GGA-PBEsol run on GdFe2B2 (space group I4/mmm), neutral gadolinium-on-iron antisite, 25-atom cell, μi = μi(pure element) finished: formation enthalpy = 4.5 eV
r²SCAN+U run on MnAlO3 (space group P-1) finished: shortest Al–O distance = 1.84 Å, shortest Mn–O distance = 1.88 Å
r²SCAN run on Rb2TeF8 (space group Imm2) finished: me* along a = 1.2 m₀, conduction-band effective mass along b = 1.3 m₀, effective mass of electrons along the crystallographic c axis = 1.7 m₀
r²SCAN run on Na3Th2NpN6 (space group C2/m) finished: cohesive energy (E_coh) = 5.14 eV atom⁻¹, mass per unit volume = 7.41 g/cm³, ΔHf (incl. SOC) = -1.149 eV atom⁻¹